Computed values

When CuAg (P4/nmm) is calculated with EAM (force field), the conventional cell volume (8 atoms) is 115.2 Å³.

We ran r2SCAN+rVV10 on Li2PbCd13Se16 (I-42m) and found that its conventional cell volume is 1791 Å³ and its number of atoms in the cell is 64.

We ran DFT-r2SCAN on AlCo2Ge2 (P-3m1) and found that its unit cell volume (5 atoms) is 66.15 Å³.

When InZnYS3 (Cmcm) is calculated with DFT-r2SCAN, the volume of the conventional unit cell is 588.5 Å³ and the number of atoms in the cell is 24.